DFT results

## NiRh3B3 (space group R-3, No. 148)
DFT-r2SCAN results
E_surf for the lowest-energy termination of the most easily formed face in the B-rich limit: 1.76 J/m2
Φ (lowest-energy face, lowest-energy termination, B-rich limit): 4.98 eV